DFT results

NaW2O2Br6 (Imm2) by HSE06 => sizes of the largest moments within atomic spheres (W) 0.62 μB
ordered Ge0.25Sn0.75 (I-42d) by r2SCAN => density of states within about 0.2 eV of the Fermi level 0.021 states/eV per atom
Mo5Pt (Cmmm) by r2SCAN => lowest optical phonon at the zone centre (negative if imaginary) 55.47 cm⁻¹
SrAgAsO4 (Cmcm), O vacancy defect, 8f site at (0, 0.25, 0.56), in equilibrium with the host's decomposition products by r²SCAN with HSE06 band edges => formation energy with Fermi level at valence band top (charge 0) 1.76 eV
FrRbSb3 (Fmmm) by r²SCAN+rVV10 => electrons per atom (filled shells, Rb 4p) 6.0, band centre from the valence band top (filled shells, Rb 4p) -12.15 eV, electrons per atom (filled shells, Sb 5s) 1.7, band centre from the valence band top (filled shells, Sb 5s) -9.21 eV, electrons per atom (filled shells, Sb 5p) 3.7, band centre from the valence band top (filled shells, Sb 5p) -2.41 eV
TaGe (P213) by r2SCAN => bulk modulus 188 GPa
Mg3HfNi8Ga4 (Pm-3m) by r2SCAN => density 8.07 g/cm³, energy above competing phases 54 meV/atom, cohesive energy 4.11 eV/atom, states at Fermi level 0.55 per eV per atom
P in place of Si at the interface of C54-TiSi2(311) on Si(111), 1.3×10¹⁴ per cm² by r2SCAN (remark: the contact is strongly strained; an idealized interface; this method failed its lab check) => energy relative to the main interface site (in place of Si, in the interior of Si) 0.97 eV, energy relative to the main interface site (in place of Si, in the sixth atomic layer of Si) 0.87 eV, energy relative to the main interface site (in place of Si, in the third atomic layer of Si) 0.58 eV, energy relative to the main interface site (in place of Si, in the first atomic layer of Si) 0.21 eV, energy relative to the main interface site (in place of Si, in the first atomic layer of C54-TiSi2) 0.00 eV, energy relative to the main interface site (in place of Si, in the interior of C54-TiSi2) 0.24 eV